DFT results

We ran r2SCAN+rVV10 on a SnS2/SbI3 heterobilayer and found that its binding energy between the layers is 10.45 meV Å⁻², its interlayer distance is 3.608 Å and its dipole-induced potential step at the interface is 0.04 eV. When a W0.5Mo0.5Se2/ZrNCl heterobilayer is calculated with r2SCAN+rVV10, the binding energy between the layers is 14.4 meV Å⁻², the interlayer distance is 3.47 Å and the dipole-induced potential step at the interface is 0.139 eV. We ran r2SCAN+rVV10 on a PdSe2/SnS2 heterobilayer and found that its binding energy between the layers is 13.1 meV Å⁻², its interlayer distance is 3.31 Å and its dipole-induced potential step at the interface is -0.0274 eV. We ran r2SCAN+rVV10 on a CaI2/MgAl2S4 heterobilayer and found that its binding energy between the layers is 9.38 meV Å⁻², its interlayer distance is 3.69 Å and its dipole-induced potential step at the interface is 0.00508 eV. When a MoSi2N4/BiClTe heterobilayer is calculated with r2SCAN+rVV10, the binding energy between the layers is 14.54 meV Å⁻², the interlayer distance is 3.551 Å and the dipole-induced potential step at the interface is -0.113 eV. When a SnSe2/MoSe2 heterobilayer is calculated with r2SCAN+rVV10, the binding energy between the layers is 14.9 meV Å⁻², the interlayer distance is 3.52 Å and the dipole-induced potential step at the interface is 0.0105 eV. When PtTeS on BiOI is calculated with r2SCAN+rVV10, the binding energy between the layers is 13.3 meV Å⁻², the interlayer distance is 3.48 Å and the dipole-induced potential step at the interface is 0.218 eV. When a HfNCl/WSi2N4 heterobilayer is calculated with r2SCAN+rVV10, the binding energy between the layers is 17.7 meV Å⁻², the interlayer distance is 3.24 Å and the dipole-induced potential step at the interface is -0.00675 eV. We ran r2SCAN+rVV10 on WS2 on PdSe2 and found that its binding energy between the layers is 15.64 meV Å⁻², its interlayer distance is 3.328 Å and its dipole-induced potential step at the interface is 0.028 eV. When a ZrS2/MoTe2 heterobilayer is calculated with r2SCAN+rVV10 (remark: unreliable, as it has next to no gap), the binding energy between the layers is 15.79 meV Å⁻², the interlayer distance is 3.572 Å and the dipole-induced potential step at the interface is 0.242 eV. When a CF/WSi2N4 heterobilayer is calculated with r2SCAN+rVV10, the binding energy between the layers is 18.7 meV Å⁻² and the interlayer distance is 2.91 Å. When a phosphorene/WS2 heterobilayer is calculated with r2SCAN+rVV10, the binding energy between the layers is 18.81 meV Å⁻², the interlayer distance is 3.449 Å and the dipole-induced potential step at the interface is 0.036 eV. When a LaOBr/In2Se3-down heterobilayer is calculated with r2SCAN+rVV10, the binding energy between the layers is 10.4 meV Å⁻², the interlayer distance is 3.53 Å and the dipole-induced potential step at the interface is -0.0488 eV. When a HfSSe/PdSe2 heterobilayer is calculated with r2SCAN+rVV10, the binding energy between the layers is 14.25 meV Å⁻², the interlayer distance is 3.305 Å and the dipole-induced potential step at the interface is 0.047 eV. We ran r2SCAN+rVV10 on a WSi2N4/SnSe2 heterobilayer (remark: unreliable, as it has next to no gap) and found that its binding energy between the layers is 16.06 meV Å⁻², its interlayer distance is 3.421 Å and its dipole-induced potential step at the interface is -0.133 eV. We ran r2SCAN+rVV10 on a PbI2/W0.5Mo0.5Te2 heterobilayer and found that its binding energy between the layers is 11.62 meV Å⁻², its interlayer distance is 3.86 Å and its dipole-induced potential step at the interface is -0.027 eV.